According to DFT-r2SCAN, PrBeAl2 (#63) (remark: 4f moments left out) has a magnetic moment of 0.00 μB per formula unit.

At the DFT-r2SCAN level, MgP2 (Pna21) shows a net moment per formula unit of 0.00 μB.

According to LDA (VWN), CeSb (Fm-3m) (remark: other calculations of this phase find no net moment) has a net moment per formula unit of 0.78 μB.

At the DFT-r2SCAN level, CrNi3 (R-3m) (remark: another spin order may be lower) shows a magnetic moment of 1.73 μB/formula unit.

At the DFT-PBE level, Mg2CuAlGe2 (#115) shows a total spin moment of 0.00 μB/formula unit.

At the rev-vdW-DF2 level, BiNbS2 (#187) shows a net magnetic moment of 0.00 μB per formula unit.

At the HSEsol level, AgBeP (P4/nmm) shows a total magnetic moment of 0.00 μB/formula unit.

At the HISS level, Ir2InO6 (#162) (remark: doubtful: the cell's symmetry or starting geometry may have kept it from a lower structure; another spin order may be lower) shows a total spin moment of 3.00 μB per formula unit.

According to DFT-r2SCAN, Nb4Mn6ZnGa (#164) has a total magnetic moment per formula unit of 0.00 μB.

According to DFT-r2SCAN, Sc2Ti3Co3Pd12 (#166) (remark: the magnetic order is undecided) has a total magnetic moment per formula unit of 3.57 μB.

According to DFT-r2SCAN, ThMn2Ge2 (#139) has a total magnetic moment per formula unit of 0.00 μB.

According to DFT-r2SCAN, Ca3YPd4 (#229) has a magnetic moment per formula unit of 0.00 μB.

According to DFT-r2SCAN, ZrFeAl (Imma) has a total spin moment per formula unit of 1.40 μB.

At the DFT-r2SCAN level, WBe2C2 (#194) shows a net moment of 0.00 μB/formula unit.

At the DFT-r2SCAN level, KBiF6 (#132) shows a net magnetic moment of 0.00 μB/formula unit.

At the DFT-r2SCAN level, RuCu7H6 (Fm-3m) shows a net moment of 0.00 μB/formula unit.